With r2SCAN+rVV10, we obtain for RbOH·3H$_2$O (space group P2$_1$/c, #14) a m$_e$* (DOS) of 0.49 m_e, an effective density of states in the conduction band at 300 K of 8.7e+18 cm⁻³, a ΔE to next CB of 1.42 eV, a hole effective mass m$_p$* of 12 m_e, a hole density-of-states effective mass of 16 m_e and an effective density of states in the valence band at 300 K of 1.6e+21 cm⁻³.